| formula | theory | remark | result |
|---|---|---|---|
| hexagonal Mg(0001) on top of trigonal Ta₂C(0001) | r2SCAN+rVV10 | - | work of interfacial separation 3.36 J/m^2; shortest film–substrate distance 3.02 angstrom; V_CPD -1.17 eV |
| cubic Pt(111) on top of tetragonal CrO₂(100) | r2SCAN+rVV10 | - | work of interfacial separation 1.36 J/m^2; shortest film–substrate distance 2.01 angstrom; V_CPD -0.600 eV |
| cubic BN(110) on top of cubic Gd₂O₃(110) | r2SCAN+rVV10 | - | work of interfacial separation 1.89 J/m^2; shortest film–substrate distance 1.46 angstrom; interfacial dipole energy 3.17 eV |
| Pd(111)–M′-fergusonite-structured YTaO₄(010) interface | r2SCAN+rVV10 | this method failed a lab check: a work of adhesion's change between two substrates | work of separation (WoS) 0.80 J/m^2; metal–substrate work of adhesion W_a (not exceeding 2σ_metal) 0.80 J/m^2; θ_c 125 degrees |
| R-3m NaScO2(0001) on P63/mmc MoS2(0001) | r2SCAN+rVV10 | - | work of interfacial separation 0.419 J/m^2; shortest film–substrate distance 2.98 angstrom; interfacial dipole energy -2.34 eV |
| hexagonal WN(0001) on top of tetragonal CuGaS₂(110) | r2SCAN+rVV10 | this method failed a lab check: work of separation | work of interfacial separation 2.85 J/m^2 |
| P63/mmc Zn(10-10) on Pnnm Zr2Se(100) | r2SCAN+rVV10 | - | work of interfacial separation 1.65 J/m^2; shortest film–substrate distance 2.66 angstrom; V_CPD 0.402 eV |
| cubic Fe(110) on top of tetragonal AgGaSe₂(110) | r2SCAN+rVV10 | this method failed a lab check: work of separation | work of interfacial separation 2.07 J/m^2 |